HfSe2 monolayer with a SiO2(101) (P4_12_12) overlayer, which rearranged
functional: r2SCAN+rVV10
remark: this method missed its lab check
film's out-of-plane static permittivity: 4.05